DFT results

W-Ti-Zn amorphous alloy (35 at.% Ti and 8 at.% Zn, balance W) by r2SCAN meta-GGA (remark: a learned potential made the glass; some cells are partly ordered) => specific electrical resistance at room temperature (Kubo-Greenwood) 155 μΩ·cm